Calculated properties

## CaZrSb in P4/nmm
OFR2 results
unit cell volume (Z = 2): 156.6 Å³
volume per atom: 26.10 Å³

## ZrV6N7 in R-3, rhombohedral
r2SCAN meta-GGA results
unit cell volume (hexagonal axes): 388.0 Å³
number of atoms in the cell: 42

## Ba2CoNaN in P4/mmm
r2SCAN meta-GGA results
unit cell volume (Z = 1): 125.9 Å³
volume per atom: 25.17 Å³

## AgLuS2 in R-3m, rhombohedral
PET-OMat-S (machine-learned potential) results
unit cell volume (hexagonal axes): 250.3 Å³
number of atoms in the cell: 12
volume per atom: 20.86 Å³

## P4O6 in I-43m, cubic
r²SCAN+rVV10 results
unit cell volume: 361.8 Å³
number of formula units Z: 2

## BaSr2WO6 in P2_1/c, monoclinic
r2SCAN meta-GGA results
unit cell volume (20 atoms): 314.0 Å³

## SnS in P4/nmm, tetragonal
optB86b-vdW results
unit cell volume (Z = 2): 100.2 Å³

## ScTaRh2 in P4/mmm, tetragonal
r2SCAN meta-GGA results
unit cell volume (4 atoms): 64.44 Å³

## ZnSnO in I4/mmm, tetragonal
r²SCAN+rVV10 results
unit cell volume (12 atoms): 197.0 Å³

## ZrSnSe4 in Cmc21
r²SCAN+D3(BJ) results
unit cell volume: 636.1 Å³
number of atoms in the cell: 24

## Cu3O2(AsO4) in Cmc2_1, orthorhombic
r2SCAN meta-GGA results
unit cell volume: 486.4 Å³
number of formula units Z: 4

## W2MoSi4Ge2 in C2, monoclinic
PET-OMat-S (machine-learned potential) results
unit cell volume: 255.4 Å³
number of formula units Z: 2
volume per atom: 14.19 Å³

## Ni3As2Te2 in C2/m
PET-OMat-S (machine-learned potential) results
unit cell volume: 251.1 Å³
number of formula units Z: 2

## VNi2Ga in Fm-3m, cubic
DFT (PBEsol) results
unit cell volume (Z = 4): 187.5 Å³

## Cu3Ag6Pd3Sn4 in Cm, monoclinic
r2SCAN meta-GGA results
unit cell volume (Z = 2): 540.6 Å³

## Sn6S2SeTe3 in C2/m
DFT (PBEsol) results
unit cell volume: 662.0 Å³
number of atoms in the cell: 24
volume per atom: 27.58 Å³

## Nb3Al2 in P4/mbm, tetragonal
SOGGA results
unit cell volume (Z = 2): 167.0 Å³

## FeB4 in Pnnm
PET-OMAD-S (machine-learned potential) results
unit cell volume (Z = 2): 70.38 Å³

## Zr6RuIn2 in P-62m
DFT-LDA results
unit cell volume (Z = 1): 186.1 Å³

## SrGa3Si in I4mm
HSE06 hybrid DFT results
unit cell volume (Z = 2): 209.8 Å³

## HfCoNiSi2 in I-4m2
DFT (PBEsol) results
unit cell volume (10 atoms): 131.0 Å³

## CdPbO3 in R-3c, rhombohedral
DFT-LDA results
unit cell volume (hexagonal axes, 30 atoms): 417.0 Å³

## Mo2B3 in Imm2, orthorhombic
HSE06 hybrid DFT results
unit cell volume (10 atoms): 95.24 Å³
volume per atom: 9.524 Å³

## MgH2 in Pa-3
DFT (PBEsol) results
unit cell volume (Z = 4): 109.4 Å³